* HfSnNb2(PO4)6 (R3): r2SCANh unit cell volume (hexagonal axes, 102 atoms) 1475 Å³, volume per atom 14.46 Å³